First-principles data

InAl3Sc2N6 [#8]; PET-OMAD-S (machine-learned potential); cell volume 241.8 Å³; number of formula units Z 2; volume per atom 10.08 Å³
MgCdZn2O4 [Cm]; PBEsol; cell volume (16 atoms) 206.2 Å³; volume per atom 12.89 Å³